[r2SCAN+U] Ba2CeFeO6 (Fm-3m, cubic): nearest neighbours (Fe–O) = 1.97 Å, nearest neighbours (Ce–O) = 2.21 Å, nearest neighbours (Ba–O) = 2.96 Å
[hybrid DFT (HSE06)] Ag2SiSn (P4/mmm, tetragonal), using the Ag2GaSn cell parameters: calculated band gap = 0.00 eV
[DFT (r2SCAN)] Cu3O2Rb (P-3m1, trigonal): energy above hull = 11 meV/atom, cohesive energy = 3.80 eV/atom, density = 4.38 g/cm³
[DFT (r2SCAN)] Zr6Rh7Ga16 (Fm-3m): colour CIELAB (L*) = 78, colour CIELAB (a*) = 1, colour CIELAB (b*) = 2, colour CIELAB (C*) = 2
[hybrid DFT (HSE06)] MgSSeSn, two-dimensional (2D) nanosheet, +0.75% in-plane biaxial strain: calculated band gap = 2.13 eV
[hybrid DFT (HSE06)] BaAuCd3 (I4mm): bulk modulus = 41 GPa
[rev-vdW-DF2] Bi4SiTe7 (P-3m1, trigonal), pressure: 4 GPa: volume = 30.3 Å³ per atom
[DFT (r2SCAN)] CeO4Pa (I4_1/amd, tetragonal): states at the Fermi level per eV per atom of its element (Ce 5d) = 0.034, states at the Fermi level per eV per atom of its element (Ce 4f) = 1.39, states at the Fermi level per eV per atom of its element (Pa 6d) = 0.014, states at the Fermi level per eV per atom of its element (Pa 5f) = 0.43, states at the Fermi level per eV per atom of its element (O 2p) = 0.009